Calculated properties

Q: What does r²SCAN give for Na8O3Se (space group Pm-3m, cubic)?
A: The volume of the conventional unit cell (Z = 1) is 199.3 Å³.

Task: estimate the PBE+D3 result for NaV2O4 (space group C2/c).
Answer: unit-cell volume (28 atoms) 318.6 Å³

Task: estimate the r²SCAN result for Li4O6RuSi (space group C2, monoclinic).
Answer: unit cell volume (Z = 2) 201.4 Å³

Q: What does r²SCAN give for V12Ga3Al (space group Pmmm)?
A: The volume of the unit cell (16 atoms) is 221.8 Å³.